First-principles data

LuLa2S3 (#164) | DFT-r2SCAN | unit cell volume: 140.0 Å³ | number of atoms in the cell: 6
LaRh3Cu2 (P6/mmm) | r²SCAN+rVV10 | conventional cell volume: 97.86 Å³ | number of atoms in the cell: 6 | volume per atom: 16.31 Å³
AlCuNi (#216) | DFT-PBE | conventional cell volume: 173.6 Å³ | number of atoms in the cell: 12
MoWPb2O8 (#82) | r²SCAN+rVV10 | volume of the unit cell: 353.5 Å³ | number of formula units Z: 2
Sn2LaGe2 (#164) | DFT (LDA) | volume of the conventional unit cell (5 atoms): 126.8 Å³ | volume per atom: 25.37 Å³
Li2RuZr3 (#123) | PET-OMAD-S (machine-learned potential) | volume of the unit cell: 106.1 Å³ | number of atoms in the cell: 6 | volume per atom: 17.68 Å³
YZrCu (Cmcm) | DFT-r2SCAN | volume of the unit cell (12 atoms): 263.0 Å³
Hg5SSeTe3 (Cm) | DFT-r2SCAN | volume of the conventional unit cell: 643.2 Å³ | number of formula units Z: 2
Cu2Zr3Hf (#99) | vdW-DF3-opt1 | unit cell volume (6 atoms): 111.4 Å³
SnIn2YSe4 (#10) | r²SCAN+rVV10 | unit cell volume (Z = 1): 215.0 Å³ | volume per atom: 26.88 Å³
AsGa2Al2N5 (#160) | SevenNet-l3i5 (machine-learned potential) | unit-cell volume (hexagonal axes): 356.8 Å³ | number of atoms in the cell: 30
B2 CdTm | LAK | conventional cell volume (2 atoms): 52.50 Å³
HfZrCN (P3m1) | DFT-PBE | unit cell volume: 49.62 Å³ | number of formula units Z: 1
Mo2N (dimolybdenum nitride) (#162) | SCAN+rVV10 | cell volume V (9 atoms): 108.9 Å³
SnCuRhMg (#216) | BEEF-vdW | conventional cell volume (16 atoms): 263.4 Å³
La2O2BrI (#99) | rVV10 | unit-cell volume: 146.0 Å³ | number of formula units Z: 1 | volume per atom: 24.33 Å³